Simulation summary

r2SCAN+U and HSE06 predicts that FeCrO4F [C2/c, No. 15] has a wavenumber of the most intense infrared band of 890 cm-1, an absolute infrared intensity of the most intense band of 2029 km/mol, a total infrared intensity of 7498 km/mol and a highest polar LO phonon frequency of 1036 cm-1.

DSH gives ScInAl2N4 [P-4m2, No. 115] a calculated VBM–CBM gap of 3.43 eV.

r2SCAN predicts that YMg2Ga2 [I4/mmm, No. 139] has an imaginary dielectric function ε_2 (interband only) at 3 eV of 12 and an imaginary dielectric function ε_2 (interband only) at 5 eV of 6.9.

r2SCAN+rVV10 gives C10H18BaN2O18 [C2/m, No. 12] an electron density-of-states effective mass of 5.9 m_0, an effective density of states in the conduction band at 300 K of 3.6e+20 cm^-3, an energy distance from the lowest conduction band to the next of 0.00 eV, an effective mass of holes of 3.8 m_0, a hole DOS mass m_dh of 5.2 m_0 and a valence band effective density of states N_v at 300 K of 3e+20 cm^-3.

HSE06 gives a silicon atom occupying a hafnium lattice site neighboring a magnesium atom occupying a hafnium lattice site (SiHf–MgHf) in HZO (HfZrO4) [Pc, No. 7] (ordered alloy phase) an E_bind (Mg(Hf)^{2-} + Si(Hf)^{0} -> (Mg(Hf)–Si(Hf))^{2-}, positive = bound) of 0.62 eV.

r2SCAN gives the (131) Ca3Zn2Ge3 surface [Cmcm, No. 63] a surface energy per unit area of 0.80 J/m2.

r2SCAN+D3(BJ) gives HfTe2S [P2_1/m, No. 11] a volume of 25.3 Å^3/atom.

r2SCAN+rVV10 predicts that Ruddlesden-Popper Ba2ZrS4 (001) on cubic ZnS (110) has a separation work of 0.451 J/m2, a smallest cross-interface atomic separation of 2.39 Å and an interface dipole potential of -1.75 eV.